Crystal	Space group	Method	Result
orthorhombic AuNb<sub>3</sub>Ta<sub>2</sub>	Cmmm, orthorhombic	r²SCAN	cell volume V 213.5 Å³; number of atoms in the cell 12
half-Heusler BiPdLa	-	r2SCAN+rVV10	cell volume V (12 atoms) 326.9 Å³
monoclinic Al<sub>2</sub>GaInP<sub>2</sub>Sb<sub>2</sub>	P2, monoclinic	r²SCAN	cell volume V 206.9 Å³; number of atoms in the cell 8; volume per atom 25.86 Å³
orthorhombic AlHf<sub>3</sub>N	Cmcm, orthorhombic	r2SCAN+D3(BJ)-ATM	cell volume V (Z = 4) 329.8 Å³
monoclinic As<sub>2</sub>Se<sub>2</sub>S	P2<sub>1</sub>/m, monoclinic	r2SCAN+rVV10	cell volume V (Z = 2) 242.0 Å³
monoclinic InAuMg<sub>2</sub>Se<sub>4</sub>	Cm, monoclinic	SG4	cell volume V (Z = 2) 419.9 Å³; volume per atom 26.24 Å³
rhombohedral Sb<sub>4</sub>Te<sub>2</sub>S	R-3m, rhombohedral	LDA	cell volume V (hexagonal axes, Z = 3) 606.4 Å³
cubic Bi<sub>2</sub>Si<sub>2</sub>O<sub>7</sub>	Fd-3m, cubic	MACE-MPA-0 (machine-learned potential)	cell volume V (Z = 8) 983.1 Å³
rhombohedral Al<sub>4</sub>InNAs<sub>4</sub>	R3m, rhombohedral	PET-MAD-S 1.6 (machine-learned potential)	cell volume V (hexagonal axes, 30 atoms) 636.8 Å³
cubic Ga<sub>4</sub>Ir<sub>4</sub>Ba<sub>3</sub>	I-43m, cubic	r²SCAN	cell volume V 491.7 Å³; number of formula units Z 2
BaAuCdGe2	I-4m2	r²SCAN	cell volume V (Z = 2) 236.6 Å³
hexagonal TiSiC<sub>2</sub>	P6<sub>3</sub>mc, hexagonal	PET-OMat-S (machine-learned potential)	cell volume V (8 atoms) 95.36 Å³
tetragonal Cr<sub>2</sub>CuScS<sub>4</sub>	P4/mmm, tetragonal	PBE	cell volume V 132.8 Å³; number of atoms in the cell 8
CdInPd3Si	R3m	PET-OMat-S (machine-learned potential)	cell volume V (hexagonal axes) 307.6 Å³; number of formula units Z 3; volume per atom 17.09 Å³
rhombohedral Si<sub>2</sub>C<sub>3</sub>H<sub>6</sub>	R-3c, rhombohedral	r²SCAN	cell volume V (hexagonal axes, Z = 6) 576.2 Å³; volume per atom 8.730 Å³
YZnPO	P4/nmm	r²SCAN	cell volume V (Z = 2) 130.7 Å³